Simulation summary

With HSE06, we obtain for the N-Ge pair (N_i–Ge_Al) in 2H-AlN (remark: the host may rearrange around Ge_Al–N_i(-4); Ge_Al–N_i(-4) may not be converged) a net spin moment (charge -4) of 0 μB. Calculations on Zr on Si's site next to Zr on Si's site in α-quartz SiO2 (space group P3221) with HSE06 yield a net spin moment (charge +1) of 1 μB, a net spin moment (charge 0) of 0 μB and a net spin moment (charge -1) of 1 μB. With HSE06, we obtain for the Sn-Sn pair (SnGa–SnGa) in hexagonal GaN a net spin moment (charge +2) of 0 μB and a net spin moment (charge +1) of 1 μB.